Simulation summary

LuInO3 (space group P63/mmc) by GGA-PBE → relative total energy (C2/m phase taken as zero) -16.73 meV atom⁻¹